First-principles data

Formula, Symmetry, System, Theory, Remark, E_vac − E_VBM [eV]
(20-1)-oriented Mg2CaF6 surface, C2/m, "top layer F, then Mg, from the bulk band edges", r2SCAN meta-GGA, -, 9.2
CaLa2ZrO6, P21/c, "(010) surface, 9.0 Å film", HSE06 hybrid DFT, -, 6.2
Ca2LaRuO6, Pc, "(10-1) surface, ending in O over O, O and CaLaRu, from the bulk band edges", HSE06 hybrid DFT, -, 6.1
(001)-oriented ordered GeSe0.75S0.25 surface, P-1, -, r2SCAN+rVV10, -, 5.0
(100)-oriented Be2MgSe3 surface, Cmc2_1, -, r2SCAN meta-GGA, -, 6.7
(101)-oriented Ga2SrAs2 surface, P2/m, "top layer Sr, then Ga, from the bulk band edges", HSE06 hybrid DFT, -, 3.0
(11-20)-oriented Ga4CdSb4S surface, R3m, "top layer Ga4CdSb4S, then Ga4CdSb4S, from the bulk band edges", HSE06 hybrid DFT, -, 4.8
(01-12)-oriented La2CF2 surface, P-3m1, "top layer LaF, then C, from the bulk band edges", HSE06 hybrid DFT, -, 3.2
Sr2YSbO6, P21/c, "(010) surface, ending in O over O and SrO, from the bulk band edges", HSE06 hybrid DFT, -, 7.4
(100)-oriented ordered Si0.5Ge0.25Sn0.25 surface, Ama2, 8.0 Å layer with hydrogen surface passivation, DFT-LDA, -, 4.5
(100)-oriented rocksalt NaBr surface, Fm-3m, "top layer NaBr, then NaBr, from the bulk band edges", HSE06 hybrid DFT, -, 7.0
Mo2W3S7Se3, Cm, "atomically thin sheet, 2 monolayers", optB88-vdW, doubtful, 4.7